{"compound": "rhombohedral Br48Co2Zr25", "space_group": "R3m", "method": "r²SCAN+rVV10", "magnetic moment [μB/formula unit]": 0.00}
{"compound": "trigonal AlCoRh", "space_group": "P3m1", "method": "PBE", "remark": "another spin order may be lower", "magnetic moment [μB/formula unit]": 1.05}